DFT results

compound; space group; method; result
CdPbSnO₂Cl₂; Cm; r2SCAN+rVV10; "unit-cell volume (14 atoms) 292.9 Å³; volume per atom 20.92 Å³"
Cs₂Se₂S; Pmc2₁; DFT (r2SCAN); "unit-cell volume 795.6 Å³; number of atoms in the cell 20"
Pt₄MoV; Pmmm; r2SCAN+rVV10; unit-cell volume (Z = 1) 87.76 Å³
Mo₄Zr₈CN₃; P3̄m1; PET-OMAD-S (machine-learned potential); "unit-cell volume (Z = 1) 249.6 Å³; volume per atom 15.60 Å³"
dititanium carbide; P3̄m1; hybrid DFT (HSE06); "unit-cell volume (Z = 1) 39.25 Å³; volume per atom 13.08 Å³"
V4Zn5; I4/mmm; DFT (r2SCAN); "unit-cell volume (Z = 2) 247.1 Å³; volume per atom 13.73 Å³"
KCN; Pmmn; hybrid DFT (HSE06); unit-cell volume (Z = 2) 138.8 Å³
SnPtSc; Pnma; DFT (r2SCAN); "unit-cell volume 238.4 Å³; number of formula units Z 4"
Pd4Ag3Zn; P4/mmm; DFT (r2SCAN); "unit-cell volume (8 atoms) 124.3 Å³; volume per atom 15.54 Å³"
Ni₂TiSi₆; C2/m; DFT (r2SCAN); "unit-cell volume 252.6 Å³; number of atoms in the cell 18"
RuCa₂H₆; Fm3̄m; r2SCAN+rVV10; unit-cell volume (36 atoms) 366.1 Å³
SiSnO₄; Cmmm; PET-MAD-S 1.6 (machine-learned potential); "unit-cell volume 118.5 Å³; number of formula units Z 2"
La3SbBiAs; C2/c; hybrid DFT (HSE06); unit-cell volume (24 atoms) 805.4 Å³
ZnCa₂O₃; Cmcm; DFT (r2SCAN); unit-cell volume (Z = 4) 349.0 Å³
Al₄Ag; I4/mmm; EAM (force field); "unit-cell volume 166.4 Å³; number of atoms in the cell 10"
Au₃SiP₇; P2₁/m; DFT (r2SCAN); "unit-cell volume 400.2 Å³; number of atoms in the cell 22; volume per atom 18.19 Å³"